First-principles data

- Cs₂HgGeBr₆ in P4/mmm, #123: GGA-PBEsol unit cell volume 668.4 Å³, number of atoms in the cell 20, volume per atom 33.42 Å³
- fluorite-type CoSi2 in Fm-3m: r²SCAN unit cell volume (Z = 4) 150.1 Å³
- LaSeCl in P-62m: GGA-PBE unit cell volume 229.1 Å³, number of formula units Z 3
- LiCu₂Al in Fm3̄m, #225: r²SCAN cell volume V 198.2 Å³, number of atoms in the cell 16
- Na₃LiAl₄C₄ in P6̄m2, #187: SCAN+rVV10 cell volume 175.4 Å³, number of atoms in the cell 12
- Ta₂Ru in I4/mmm, #139: r²SCAN unit-cell volume (6 atoms) 98.88 Å³
- In5P3Bi2 in I-4m2: GGA-PBEsol cell volume 598.1 Å³, number of formula units Z 2
- La4Ni3O10 in I4/mmm: PBE+U cell volume 420.9 Å³, number of formula units Z 2
- Cs₂ZnCoO₄ in I4̄, #82: r²SCAN volume of the unit cell (16 atoms) 291.2 Å³
- V₂Al in I4/mcm, #140: HSE (remark: doubtful) unit cell volume (Z = 4) 169.5 Å³, volume per atom 14.13 Å³
- InGaB2N4 in Pm: DFT-LDA conventional cell volume 82.55 Å³, number of formula units Z 1
- RhPdZnGa in F-43m: GGA-PBEsol volume of the unit cell 216.7 Å³, number of atoms in the cell 16, volume per atom 13.54 Å³
- rock-salt LaP in Fm3̄m, #225: PET-OMAD-S (machine-learned potential) unit-cell volume 215.5 Å³, number of atoms in the cell 8
- HfZrO4 in Pban: MACE-MPA-0 (machine-learned potential) unit cell volume 138.5 Å³, number of atoms in the cell 12, volume per atom 11.54 Å³
- C16 Zr₂Ni: PET-OMat (a learned potential that was trained on PBE), at its own relaxed structure and not DFT's conventional cell volume (Z = 4) 221.4 Å³, volume per atom 18.45 Å³
- monazite-type PbSeO₄: r2SCAN+rVV10 unit-cell volume (Z = 4) 354.0 Å³
- SnGeSi in P-3m1: r2SCAN+SOC unit cell volume (6 atoms) 153.7 Å³
- Ga₄AlN₄As in I4̄m2, #119: r²SCAN volume of the unit cell (Z = 2) 259.9 Å³
- MnP2O6 in C2/c: r2SCAN+U cell volume V (36 atoms) 436.3 Å³
- AlGaTa₂O₈ in Cm, #8: GGA-PBEsol volume of the unit cell 291.8 Å³, number of formula units Z 2
- RbMgScN₂ in P4̄m2, #115: r²SCAN volume of the conventional unit cell 100.6 Å³, number of atoms in the cell 5
- Hg₂SnGeAs₄ in I4̄, #82: r²SCAN unit cell volume 431.1 Å³, number of formula units Z 2
- LaLiSTe in R-3m: HSE volume of the conventional unit cell (hexagonal axes, 24 atoms) 662.8 Å³
- (H3O)Cl·H2O in Cm: r2SCAN+rVV10 unit-cell volume (Z = 2) 148.3 Å³, volume per atom 9.270 Å³
- Cr₃B₄ in Immm, #71: optB88-vdW cell volume V (14 atoms) 112.0 Å³
- RaBiCuS₃ in Cmcm, #63: r²SCAN unit-cell volume 599.3 Å³, number of atoms in the cell 24, volume per atom 24.97 Å³
- Ti₃Ta₂NbGe₄ in Amm2, #38: PET-MAD-S 1.6 (machine-learned potential) unit-cell volume 322.5 Å³, number of formula units Z 2
- Hf₄Rh₃Zn in I4/mmm, #139: SevenNet-l3i5 (machine-learned potential) volume of the conventional unit cell (16 atoms) 284.9 Å³
- Sr₂CdGe₂OS₆ in P4̄2₁m, #113: r2SCAN+D3 volume of the conventional unit cell 572.2 Å³, number of formula units Z 2, volume per atom 23.84 Å³
- TaMoCr₂C₂ in Pm, #6: PET-OMat-S (machine-learned potential) cell volume V (6 atoms) 69.49 Å³, volume per atom 11.58 Å³
- Sb₄H₃Cl₉ in Pm, #6: r2SCAN+D4 volume of the unit cell 420.3 Å³, number of atoms in the cell 16, volume per atom 26.27 Å³
- La4PSe3 in I4/mmm: vdW-DF3-opt1 unit cell volume 439.0 Å³, number of atoms in the cell 16, volume per atom 27.44 Å³